Computed values

With PBEsol, we obtain for δ-tungsten carbide (at 5 GPa) a bulk resistivity at room temperature of 10.5 uOhm cm. In experiments on WC (P-6m2) at ambient pressure, the resistivity is 19 μΩ cm.